monoclinic InAlPSb (#11); PBEsol; volume of the conventional unit cell 176.8 Å³; number of atoms in the cell 8
orthorhombic Ag₃Cu₂NiSn₂ (#38); optB88-vdW; conventional cell volume (Z = 2) 274.4 Å³